Simulation summary

## Lu5Si3 (P63/mcm)
vdW-DF3-opt2 results
cell volume (16 atoms): 351.2 Å³

## ScAuCd2Te4 (P-3m1, #164)
r²SCAN results
cell volume: 277.5 Å³
number of formula units Z: 1

## CrTi2HfC4 (C2/m, #12)
HSE06 results
cell volume: 166.2 Å³
number of formula units Z: 2

## In5Se (C2/m, #12)
r²SCAN+rVV10 results
cell volume: 322.1 Å³
number of atoms in the cell: 12
volume per atom: 26.84 Å³

## RbClF (I4/mmm, #139)
r²SCAN results
cell volume (12 atoms): 296.6 Å³
volume per atom: 24.72 Å³

## Co4Fe5 (I4/mmm, #139)
r²SCAN results
cell volume (18 atoms): 205.2 Å³

## Rb9Ca5GaBr10F10 (I4)
r²SCAN+rVV10 results
cell volume (Z = 2): 1758 Å³

## SnTe (tin telluride) (R3m, #160)
r²SCAN+rVV10 results
cell volume (hexagonal axes, Z = 3): 191.6 Å³

## SrB2O4 (strontium metaborate) (Pbcn, #60)
r²SCAN+rVV10 results
cell volume (28 atoms): 337.7 Å³

## KSi2BS6 (P1, #1)
r²SCAN results
cell volume (Z = 1): 272.5 Å³

## Al3CuP2Te2 (P-4m2, #115)
PET-OMat-S+D3(BJ) (machine-learned potential) results
cell volume (Z = 1): 185.9 Å³

## Pt6TaTi5 (Cmmm, #65)
r²SCAN results
cell volume: 370.6 Å³
number of formula units Z: 2

## NiSO4 (nickel sulfate) (Cmcm, #63)
r²SCAN+rVV10 results
cell volume (Z = 4): 250.6 Å³

## PtSnSSe3 (P3m1, #156)
r²SCAN+D3(BJ) results
cell volume (6 atoms): 137.4 Å³

## bcc niobium
r²SCAN results
cell volume: 35.88 Å³
number of atoms in the cell: 2

## SnZr4B2Te (P-6m2, #187)
r²SCAN results
cell volume: 155.5 Å³
number of atoms in the cell: 8

## K6OBr4 (R-3c, #167)
PBE results
cell volume (hexagonal axes): 2263 Å³
number of atoms in the cell: 66
volume per atom: 34.29 Å³

## CaPd5AlGa (Cmcm)
r²SCAN results
cell volume (32 atoms): 506.6 Å³

## RuSb (Pnma)
PET-OMat-S (machine-learned potential) results
cell volume (8 atoms): 149.8 Å³

## Ta2NbWAl12 (Pmmm)
PET-MAD-S 1.6 (machine-learned potential) results
cell volume (Z = 1): 247.1 Å³

## Ac2Sn2O7 (Fd-3m)
r²SCAN results
cell volume (Z = 8): 1305 Å³

## Al2W3Mo2Ta (C2, #5)
optB88-vdW results
cell volume: 254.7 Å³
number of formula units Z: 2

## Tl2ClBr (P4mm, #99)
PET-MAD-S 1.6 (machine-learned potential) results
cell volume: 362.6 Å³
number of formula units Z: 3

## GaY3C (Pm-3m, #221)
LDA results
cell volume: 107.9 Å³
number of formula units Z: 1
volume per atom: 21.58 Å³

## Zn3Ba4Ge (Pmm2, #25)
r²SCAN results
cell volume (Z = 1): 282.7 Å³
volume per atom: 35.34 Å³

## Zn6S2SeTe3 (P3m1, #156)
PBEsol results
cell volume: 287.7 Å³
number of atoms in the cell: 12

## AlInPSb (Pmm2, #25)
PET-MAD-S 1.6 (machine-learned potential) results
cell volume: 108.9 Å³
number of formula units Z: 1

## ordered CdSe0.75Te0.25 (R3m, #160)
PET-OMat-S (machine-learned potential) results
cell volume (hexagonal axes): 754.7 Å³
number of atoms in the cell: 24

## CuWTi2 (P4/mmm, #123)
r²SCAN+rVV10 results
cell volume (4 atoms): 60.09 Å³
volume per atom: 15.02 Å³

## Cs2GeF6 (Fm-3m)
r²SCAN results
cell volume: 723.2 Å³
number of formula units Z: 4

## NiCaPH (P63mc, #186)
MS0 results
cell volume (Z = 2): 120.8 Å³

## ordered Ga0.75Al0.25N (Pm, #6)
PBE results
cell volume (8 atoms): 91.82 Å³
volume per atom: 11.48 Å³